Compound	Space group	Functional	Energy above the convex hull [meV per atom]	Cohesive energy per atom [eV/atom]	D(EF) [per eV per atom]	Band-structure Sommerfeld coefficient γ_band [mJ/(mol K²)]	Calculated density [g/cm³]	Spin-orbit-corrected formation energy per atom [eV/atom]
Mg1 Pd3 Sn4 Sr2	P-4m2	r2SCAN	47	3.73	0.46	10.9	6.87	-0.668